Calculated properties

compound, space group, theory, remark, result
TlAg6V5F36, #12, r2SCAN, the magnetic order is undecided, net magnetic moment 2.00 μB/formula unit
CoCu7, Fm-3m, rVV10, not the ground state, net moment per formula unit 1.09 μB